Calculated properties

- Pt<sub>3</sub>Sn(111)/FeSi-type CoSi(001): r2SCAN+rVV10 (remark: this method failed its lab check) work of separation 3.15 J/m², work of adhesion (at most twice the metal's surface energy) 3.15 J/m², contact angle 32 degrees
- monoclinic Ba<sub>3</sub>As<sub>14</sub>(001)/orthorhombic LiC(011): r2SCAN+rVV10 work of separation 0.15 J/m², shortest distance across 2.77 Å, interface dipole -0.02 eV
- cubic LaMg<sub>3</sub>(100)/orthorhombic Ga(001): r2SCAN+rVV10 work of separation 2.04 J/m², shortest distance across 2.80 Å, contact potential -1.03 eV
- cubic CoO(100)/hexagonal AgCoO<sub>2</sub>(10-10): r2SCAN+rVV10 work of separation 1.22 J/m², shortest distance across 2.07 Å, interface dipole -0.78 eV
- cubic BeTe(110)/trigonal La<sub>2</sub>O<sub>3</sub>(0001): r2SCAN+rVV10 work of separation 0.785 J/m², shortest distance across 1.50 Å, interface dipole 0.927 eV
- tetragonal TiAl(101)/tetragonal Bi<sub>2</sub>MgO<sub>6</sub>(100), coincidence cell 2: r2SCAN+rVV10 (remark: this method failed a lab check: work of separation) work of separation 5.89 J/m²
- hexagonal Ti<sub>2</sub>GaC(0001)/orthorhombic YScO<sub>3</sub>(100): r2SCAN+rVV10 (remark: this method failed a lab check: work of separation) work of separation 2.58 J/m²
- Fd-3m LiGa(110) on P42/nmc HfO2(100): r2SCAN+rVV10 (remark: this method failed a lab check: work of separation) work of separation 1.48 J/m²
- cubic AgCl(100)/orthorhombic SrSnO<sub>3</sub>(010): r2SCAN+rVV10 work of separation 1.33 J/m², shortest distance across 2.34 Å, interface dipole 0.473 eV
- cubic HoHg(110)/orthorhombic NiB(111): r2SCAN+rVV10 work of separation 3.09 J/m², shortest distance across 2.36 Å, contact potential -1.60 eV
- cubic SnTe(110)/tetragonal Ga<sub>2</sub>AsP(112) [zincblende (110)]: r2SCAN+rVV10 work of separation 0.51 J/m², shortest distance across 2.58 Å, interface dipole -0.38 eV
- Pnma CaZrO3(010) on Pca21 Bi2MoO6(110): r2SCAN+rVV10 work of separation 1.12 J/m², shortest distance across 2.11 Å, interface dipole -0.165 eV